Calculations on W2Si3Ge (space group Amm2) with MACE-MPA-0 (machine-learned potential) yield a conventional cell volume of 167.0 Å³, a number of atoms in the cell of 12 and a volume per atom of 13.91 Å³. With HSE, we obtain for Bi6O8Te (space group R-3) a conventional cell volume (hexagonal axes, 45 atoms) of 988.2 Å³ and a volume per atom of 21.96 Å³.